Computed values

compound, space group, case, theory, result
As2K2S6Sn, P-3, lattice parameters set to Tl2As2SnS6 values, DFT (PBE), ε(0) 12.4
Cl4MnRb, P2_1/c, -, r2SCAN+U, largest atomic magnetic moment 3.77 μB; saturation magnetization 0.27 T; ferromagnetic stabilization energy relative to the lowest competing magnetic order 1 meV per magnetic atom